Cu2NiSnS4 in C2 by DFT-r2SCAN → DOS at the Fermi level (SOC included) 0.11 per eV per atom
Eu₂YbTaO₆ in C2/m, #12 by DFT-r2SCAN → plasma energy ħω_p 0.35 eV, rms Fermi velocity ⟨v_F²⟩^(1/2) 0.23 ×10⁵ m/s, product of electrical resistivity ρ and carrier mean free path λ 101 ×10⁻¹⁶ Ω m², plasma frequency along the direction where it is lowest 0.27 eV, Drude plasma energy (maximum over directions) 0.44 eV, ρλ product along the best axis 72.2 ×10⁻¹⁶ Ω m²
Zr2Pt2AlBi in I-42d, at 600 K by DFT-r2SCAN → upper cut-off frequency enclosing 50% of the integrated spectral thermal conductivity κ(ω) 44 cm⁻¹, upper cut-off frequency enclosing 90% of the integrated spectral thermal conductivity κ(ω) 81 cm⁻¹
Cs₅H₃I₂ in C2/m, #12 by r2SCAN+rVV10 → volume 41.4 Å³ per atom
Ca₂Rh₂ZnAl in Ibam, #72 by DFT-r2SCAN → zinc electric field gradient (Vzz) 1.05 ×10²¹ V/m², Zn quadrupolar asymmetry parameter ηQ 0.01, absolute value of eQV_zz/h at the zinc nucleus 3.10 MHz, highest nuclear quadrupole resonance frequency of zinc 0.929 MHz, aluminum electric field gradient (Vzz) -0.93 ×10²¹ V/m², Al quadrupolar asymmetry parameter ηQ 0.78
MnNiPdO₆ in P312, #149 by rVV10 → volume 10.8 Å³ per atom
rubidium aluminate in Fd3̄m, #227 by r2SCAN shifted to the HSE06 gap → optical absorption edge at 10 μm⁻¹ (direct transitions only) 7.30 eV, absorption coefficient at 589 nm from direct transitions 0.00 per μm, photovoltaic efficiency limit of a 0.5 μm film from direct optical transitions 0.0 %
C16H26Co2O4P2 in P-1 by r2SCAN+rVV10 → modulus of rigidity (G) 4.9 GPa, Young modulus 12.7 GPa, Poisson ratio 0.29, theoretical density 1.56 g/cm3, bulk modulus (K) 9.8 GPa, universal anisotropy factor AU 1.2
RbAgMoO4 in P21/m by DFT-HSE06 → calculated smallest direct band-gap energy Eg,dir 4.17 eV, calculated band gap with SOC 4.14 eV
K2NiF4-type strontium orthostannate in I4/mmm, #139, interstitial Sn by r2SCAN with HSE06 band edges (remark: further charges may be stable) → ZPL (e⁻ capture at q = +4) 2.35 eV, lattice reorganization energy λ (e⁻ capture, initial q = +4) 1.54 eV, mean phonon energy Eph for capture of an electron by the +4 charge state 30 meV, lower bound to the Huang-Rhys S factor for electron capture at a centre in charge state +4 51.6, luminescence band maximum for radiative capture of an electron by the defect with charge +4 0.81 eV
FeCo₂B, thin film exposing the (010) face, about 10 Å thick, with Mn for the outermost Co by DFT-HSE06 (remark: doubtful) → vacuum work function 3.61 eV
Sc₆AgGa₂ in P4₂/mnm, #136 by DFT-r2SCAN → mean Bader charge on scandium atoms 1.05 e, mean Bader charge on silver atoms -1.71 e, mean Bader charge on gallium atoms -2.18 e
iron(III) bromide in P1, #1 by r2SCAN+U+rVV10 → ΔE_hull 85 meV/atom, theoretical density 3.85 g/cm3; vs experiment: FeBr3 (hexagonal, R-3): density = 4.5 g/cm³
Rb4K3LiBr8 in R-3m by r2SCAN+rVV10 → in-plane (ab) hole effective mass 3.3 m_e, mh* along c 3.3 m_e
LuBiO₃ in R3c, #161 by DFT-r2SCAN → ν of the strongest IR band 238 cm⁻¹, integrated intensity of the strongest infrared absorption band 2161 km/mol, infrared intensity sum 4746 km/mol, ωLO,max 572 cm⁻¹
ZrPdGe in P6̄m2, #187 by DFT-HSE06 → isotropic aggregate VP 5.346 km/s, transverse sound velocity vt of the polycrystalline aggregate 2.839 km/s, Debye temperature ΘD from the average sound velocity 367.0 K
HfFe₂P₂ in I4/mmm, #139, 57Fe nuclear gamma resonance (NGR) spectrum by DFT-r2SCAN → δ(Fe) relative to α-Fe 0.19 mm/s, quadrupole splitting (QS) at the Fe site -0.03 mm/s, iron electric field gradient (Vzz) -0.152 ×10²¹ V/m², Fe quadrupolar asymmetry parameter ηQ 0.00
vanadium(V) oxide in Pnma, #62, Nb incorporated on the vanadium sublattice, site 4c at 0.37 0.25 0.02 by DFT-HSE06 → ε(2+/0) − Ev 1.26 eV, Ec − ε(2+/0) 2.30 eV
bismuth diselenide in C2/m, #12 by GW (G₀W₀@r2SCAN) → calculated smallest direct band-gap energy Eg,dir 1.18 eV, spectral weight of the quasiparticle peak at the VBM 0.75, quasiparticle renormalization factor Z at the CBM 0.79, calculated band gap with SOC 0.62 eV, calculated Eg^dir (with SOC) 0.62 eV
ZrTeSe₄ in P2/m, #10, isolated sheet, 1 layer by SevenNet-0+D3(BJ) (machine-learned potential) → cleaving energy 0.33 J m-2
TiGa₃/GaN(0001̄) interface by r2SCAN with HSE06 band edges (remark: this method failed its lab check) → electron injection barrier 0.57 eV, hole injection barrier 2.58 eV
4H-zinc sulphide, +5.4% shear strain between [0001] and [1-100] by GLLB-SC → average electron effective mass 0.20 m_e; vs experiment: unstrained ZnS (phase not stated): electron mass = 0.28 m_e (at Γ)
Fm-3m HfN(100) on P-6c2 BaTiSi3O9(0001) by r2SCAN+rVV10 → smallest cross-interface atomic separation 1.95 Å, interface dipole potential step ΔV -2.29 eV
Cs3Na2Br5 in Immm by r2SCAN+rVV10 → energy spacing of the two uppermost valence bands 0.01 eV
sodium dodecahydro-closo-dodecaborate in P2₁/c, #14 by DFT-HSE06 → calculated smallest direct band-gap energy Eg,dir 6.83 eV, calculated band gap with SOC 6.76 eV
Pt₅Zn in Cmmm, #65 by DFT-r2SCAN → bulk modulus 248 GPa
Cu₂HgI₃Br in Cm, #8 by r2SCAN+rVV10 → copper electric field gradient (Vzz) -0.96 ×10²¹ V/m², Cu quadrupolar asymmetry parameter ηQ 0.26, absolute value of eQV_zz/h at the copper nucleus 5.12 MHz, highest nuclear quadrupole resonance frequency of copper 2.59 MHz, bromine electric field gradient (Vzz) -18.6 ×10²¹ V/m², Br quadrupolar asymmetry parameter ηQ 0.37
TlCuPu2O8 in Cmmm by DFT-r2SCAN → calculated E_gap 0.00 eV
VSiAs in P4/nmm, #129 by DFT-r2SCAN → elastic tensor component C11 320 GPa, elastic tensor component C12 91.5 GPa, elastic tensor component C13 65.2 GPa, elastic tensor component C33 339 GPa, elastic tensor component C44 107 GPa, elastic tensor component C66 156 GPa
Bi3VO7 in P-1 by DFT-r2SCAN → m*_DOS (electrons) 7.1 m_e, conduction band effective density of states Nc at 300 K 4.7e+20 cm⁻³, energy separation to the next conduction band 0.01 eV, effective mass of holes 16 m_e, valence-band density-of-states effective mass 11 m_e, Nv at 300 K 9.1e+20 cm⁻³
Sc₄ZrO in C2/c, #15, (100) surface plane, a half-occupied layer of O termination above Sc by DFT-r2SCAN → γ_surf 1.38 J m-2
bismuth sulfochloride in P3m1, #156 by rev-vdW-DF2 → theoretical density 5.464 g/cm3, average nearest-neighbor distance 2.800 Å, cell length a 4.028 Å, lattice parameter c 5.981 Å, avg. NN distance at the Bi site (6 neighbors) 2.833 Å; vs experiment: BiSCl (Pnma): density = 6.04 g/cm³ (298 K, X-ray)